DFT results

NbPt3 in Pm-3m, ε_biax = +0.5% in the (001) plane; r2SCAN; lowest ω_opt(Γ) (< 0 if imaginary): 97.54 cm-1
tricopper antimonide in P6_3/mmc; r2SCAN; intraband plasma frequency: 5.08 eV; root-mean-square Fermi velocity: 7.91 ×10⁵ m/s; ρ0 × λ: 15.5 ×10⁻¹⁶ Ω m²; ħω_p,min: 4.88 eV; largest principal value of ωp: 5.47 eV; ρλ product along the best axis: 13.8 ×10⁻¹⁶ Ω m²
Ni2ZrSb in P63/mmc; r2SCAN; B0: 159 GPa
Y4HfZn5 in P4/mmm; r2SCAN; volume: 22 Å³ per atom
CuTcO4 in P3_121; r2SCAN+U+rVV10; D_calc: 4.15 g/cm³; energy relative to competing phases: 41 meV atom⁻¹
NaAgSnCl4 in Imma; r2SCAN+rVV10; conduction-band effective mass: 0.67 m₀
Ca5Cr3O12Cl in P63; r2SCAN+U; distance to the convex hull: 3 meV atom⁻¹; D_calc: 3.22 g/cm³
RbBiZnS3 in P2_1/m; r2SCAN+rVV10; centre of gravity of the occupied Zn 3d states with respect to the top of the valence band: -6.07 eV; S 3p PDOS per atom integrated over occupied states: 5.0; centre of gravity of the occupied S 3p states with respect to the top of the valence band: -1.85 eV
C21H25NO6 in P1; r2SCAN+rVV10; zz component of the N electric-field-gradient tensor in its principal axis system: -9.25 ×10²¹ V/m²; EFG asymmetry parameter η at the N site: 0.24; absolute value of the nuclear quadrupole coupling constant of nitrogen: 4.57 MHz; frequency of the uppermost N NQR line: 3.70 MHz
α-calcium fluoride, Na-La pair (Na_Ca–La_Ca); HSE06 (remark: the host may rearrange around La_Ca–Na_Ca(-2)); net magnetic moment of the defect with charge -2: 0 μ_B
SrAgO2 in C2/m, (110) surface, 8.6 Å film; PBEsol; vacuum work function: 5.7 eV
CH3NH3AsO2·H2O in P2_1; r2SCAN+rVV10; F_vib including zero-point energy at 50 K: 218 meV atom⁻¹; F_vib including zero-point energy at 100 K: 217 meV atom⁻¹; F_vib including zero-point energy at 200 K: 210 meV atom⁻¹; F_vib including zero-point energy at 298 K: 198 meV atom⁻¹; F_vib including zero-point energy at 600 K: 144 meV atom⁻¹; F_vib including zero-point energy at 1000 K: 35 meV atom⁻¹
C6H6CrN4S2 in P2_12_12_1; r2SCAN+rVV10; mean Bader effective charge QB of Cr: 1.55 e; mean Bader effective charge QB of C: 0.52 e; mean Bader effective charge QB of N: -1.43 e; mean Bader effective charge QB of H: 0.12 e; mean Bader effective charge QB of S: 0.19 e
LaMgPdSi2 in I-4m2; r2SCAN; modulus of rigidity: 64.0 GPa; Young's modulus E: 158 GPa; Poisson's coefficient ν: 0.23; D_calc: 5.60 g/cm³; bulk modulus: 98.4 GPa; universal anisotropy index (5G_V/GR + KV/KR − 6): 0.19
Hf4AuZn in P4/mmm; r2SCAN; absorptive part of the interband relative permittivity at 3 eV: 19; absorptive part of the interband relative permittivity at 5 eV: 7.4
YBO2Se in Cmc21, Si on B's site; HSE06; E(0/+) - E_VBM: 1.63 eV; E_CBM - E(0/+): 1.65 eV; E(-/0) - E_VBM: 1.64 eV; E_CBM - E(-/0): 1.64 eV
Y3Mg3CuAuZn in P-6; r2SCAN; elastic stiffness constant C11: 95.6 GPa; elastic stiffness constant C12: 42.4 GPa; elastic stiffness constant C13: 57.6 GPa; elastic stiffness constant C33: 85.7 GPa; elastic stiffness constant C44: 47.3 GPa
K3Ni(CO3)(PO4) in Pmmn; r2SCAN+U; P 3p PDOS per atom integrated over occupied states: 1.1; centre of gravity of the occupied P 3p states with respect to the top of the valence band: -4.82 eV; O 2p PDOS per atom integrated over occupied states: 5.0; centre of gravity of the occupied O 2p states with respect to the top of the valence band: -2.79 eV
CuMg7O8 in P4/mmm; r2SCAN; Bader volume averaged over Cu sites: 8.7 Å³; Bader volume averaged over Mg sites: 4.5 Å³; Bader volume averaged over O sites: 13.6 Å³
FePtPdCu in F-43m; MACE-MPA-0 (machine-learned potential) (remark: without LO-TO splitting); highest optical phonon frequency at Γ: 196 cm-1
K2TeI4Cl2 in C2/m; r2SCAN+rVV10 shifted to the HSE06 gap; refractive index at 589 nm nearly normal to the bc plane: 2.22; n (λ = 589 nm, E at 8° to c): 3.02; nb(589 nm): 3.17
Sr2MgPt4Ga3 in P-4m2; r2SCAN; resistivity–mean free path product along the worst axis: 25.0 ×10⁻¹⁶ Ω m²
Pd2In3 in P-3m1, at a temperature of 300 K; r2SCAN (remark: metallic, and in good metals electrons carry most of the heat; the lattice part leaves out scattering by electrons, so may be too high); Wiedemann–Franz estimate of κe at T = 300 K: 84 W m-1 K-1; phononic part of the thermal conductivity: 2.3 W m-1 K-1; monoisotopic lattice thermal conductivity: 2.3 W m-1 K-1; polycrystalline lattice thermal conductivity (100 nm grain size): 1.7 W m-1 K-1; lattice contribution to the thermal diffusivity: 1.1 mm²/s; volumetric heat capacity at constant volume: 2.02 MJ/(m³ K); mode-heat-capacity-weighted average anharmonic linewidth as a percentage of frequency: 3.3
TlCuHgSe2 in P2/c; r2SCAN+rVV10; Tl 6s PDOS per atom integrated over occupied states: 1.9; centre of gravity of the occupied Tl 6s states with respect to the top of the valence band: -5.06 eV; Tl 6p PDOS per atom integrated over occupied states: 1.0; Cu 3d PDOS per atom integrated over occupied states: 9.7; centre of gravity of the occupied Cu 3d states with respect to the top of the valence band: -2.48 eV; Hg 5d PDOS per atom integrated over occupied states: 9.9
ZnSnSbP in Cc; optB86b-vdW; D_calc: 5.20 g/cm³; energy relative to competing phases: 30 meV atom⁻¹
Sc3RhAl2 in P4/mmm; r2SCAN; absorptive part of the interband relative permittivity at 0.5 eV: 24; absorptive part of the interband relative permittivity at 0.75 eV: 18; absorptive part of the interband relative permittivity at 1 eV: 16; absorptive part of the interband relative permittivity at 1.25 eV: 22; absorptive part of the interband relative permittivity at 1.5 eV: 28; absorptive part of the interband relative permittivity at 2 eV: 26
La2RhAuC in P4/mmm; r2SCAN; volume: 22 Å³ per atom
NiAs-type titanium monoselenide; LDA; DOS near EF (about ±0.4 eV): 0.720 states/eV per atom
CdIn4Sb4S (11-20) in R3m, 4.5 Å slab; r2SCAN+D3(BJ)-ATM; surface EA: 3.6 eV
Rh5ZnGa6 in Immm; r2SCAN; ε′(633 nm): 4.1; optical dielectric constant (imaginary part, 633 nm): 12
orthorhombic V2MoO8(010)/cubic gallium arsenide (110); r2SCAN+rVV10; closest atomic contact across the interface: 1.82 Å
Ba2IrCuO6 in I4/m; PBEsol+DMFT; max. long-lived d moment (PM state): 0.843 μ_B; max. instantaneous d moment: 0.960 μ_B